GGA-PBEsol gives Ga$_2$AlB$_3$N$_2$Sb$_4$ (space group Cm) a unit cell volume of 421.1 Å³ and a number of atoms in the cell of 24.